[r2SCAN+rVV10] Ga2GeTe4 (space group I-4) (remark: has imaginary modes): phonon ω_min (imaginary modes negative) = -49 cm⁻¹, upper limit of the phonon spectrum = 217 cm⁻¹, highest long-wavelength LO phonon frequency ω_LO = 215 cm⁻¹
[r2SCAN+U] GaCrTaO6 (space group P42nm) (remark: has imaginary modes): phonon ω_min (imaginary modes negative) = -168 cm⁻¹, upper limit of the phonon spectrum = 846 cm⁻¹
[r2SCAN meta-GGA] ZrAg2BaF8 (space group #10) (remark: has imaginary modes): phonon ω_min (imaginary modes negative) = -105 cm⁻¹, upper limit of the phonon spectrum = 565 cm⁻¹, highest long-wavelength LO phonon frequency ω_LO = 565 cm⁻¹
[r2SCAN meta-GGA] InAuBa2O4 (space group #123) (remark: has imaginary modes): phonon ω_min (imaginary modes negative) = -61 cm⁻¹, upper limit of the phonon spectrum = 747 cm⁻¹, highest long-wavelength LO phonon frequency ω_LO = 692 cm⁻¹
[r2SCAN meta-GGA] MoCaSr2O6 (space group #225) (remark: has imaginary modes): phonon ω_min (imaginary modes negative) = -184 cm⁻¹, upper limit of the phonon spectrum = 858 cm⁻¹
[r2SCAN meta-GGA] Nb2TiO7 (space group #8) (remark: has imaginary modes): phonon ω_min (imaginary modes negative) = -395 cm⁻¹, upper limit of the phonon spectrum = 1038 cm⁻¹
[r2SCAN meta-GGA] CuLuPbSe3 (space group #63) (remark: has imaginary modes): phonon ω_min (imaginary modes negative) = -15 cm⁻¹, upper limit of the phonon spectrum = 200 cm⁻¹, highest long-wavelength LO phonon frequency ω_LO = 197 cm⁻¹
[r2SCAN meta-GGA] LaAsS3 (space group #11) (remark: has imaginary modes): phonon ω_min (imaginary modes negative) = -57 cm⁻¹, upper limit of the phonon spectrum = 407 cm⁻¹, highest long-wavelength LO phonon frequency ω_LO = 406 cm⁻¹
[r2SCAN meta-GGA] Zn2Ta2O7 (space group C2/m) (remark: has imaginary modes): phonon ω_min (imaginary modes negative) = -99 cm⁻¹, upper limit of the phonon spectrum = 1003 cm⁻¹, highest long-wavelength LO phonon frequency ω_LO = 1003 cm⁻¹
[r2SCAN meta-GGA] RhBiCaO6 (space group #163) (remark: has imaginary modes): phonon ω_min (imaginary modes negative) = -13 cm⁻¹
[r2SCAN+rVV10] CuLaBaTeSe2 (space group #63) (remark: has imaginary modes): phonon ω_min (imaginary modes negative) = -23 cm⁻¹, upper limit of the phonon spectrum = 194 cm⁻¹, highest long-wavelength LO phonon frequency ω_LO = 194 cm⁻¹